When Ba2CeMoO6 (space group I4/m) is calculated with r2SCAN+U, the magnetization M is 0.00 Bohr magnetons per atom. We ran LDA (VWN) on Nd2Ru2GeSi (space group P4mm) (at 4 GPa) and found that its magnetization M is 1.18 Bohr magnetons per atom. When CoSn2I6 (space group C2/m, No. 12) (lattice parameters set to CoPb2I6 values) is calculated with r2SCAN+rVV10, the magnetization M is 0.33 Bohr magnetons per atom. We ran GGA-PBEsol on Fe6ZnSi (space group P4/mmm, No. 123) and found that its magnetization M is 1.43 Bohr magnetons per atom. When Na2MnSiSe4 (space group P-4, No. 81) is calculated with HSE06 hybrid DFT, the magnetization M is 0.00 Bohr magnetons per atom. When Mn2Ge (space group P6_3/mmc, No. 194) is calculated with r2SCAN meta-GGA, the magnetization M is 2.14 Bohr magnetons per atom. We ran r2SCAN meta-GGA on Fe6IrSi (space group R-3m, No. 166) and found that its magnetization M is 2.11 Bohr magnetons per atom. We ran r2SCAN meta-GGA on InGe3N3 (space group P6_3mc, No. 186) and found that its magnetization M is 0.00 Bohr magnetons per atom. When CoNi2In3 (space group P-3m1, No. 164) is calculated with GGA-PBEsol, the magnetization M is 0.10 Bohr magnetons per atom. When Na2CoSe2 (space group Ibam) (spins parallel) is calculated with DFT-LDA, the magnetization M is 0.20 Bohr magnetons per atom. We ran r2SCAN+rVV10 on Fr2NbBr4Cl2 (space group I4/mmm, No. 139) and found that its magnetization M is 0.00 Bohr magnetons per atom. When C4H24Cl2N8NiO8Te4 (space group P-1, No. 2) is calculated with r2SCAN+rVV10, the magnetization M is 0.04 Bohr magnetons per atom. We ran r2SCAN+U+rVV10 on KFe2I8 (space group C2/m) and found that its magnetization M is 0.00 Bohr magnetons per atom. We ran r2SCAN+rVV10 on MgIn2Te4 (space group I-4) and found that its magnetization M is 0.00 Bohr magnetons per atom. We ran r2SCAN meta-GGA on Au2Hg3 (space group P4_132, No. 213) and found that its magnetization M is 0.00 Bohr magnetons per atom. When Ti5Co (space group Cmcm, No. 63) is calculated with r2SCAN meta-GGA, the magnetization M is 0.00 Bohr magnetons per atom.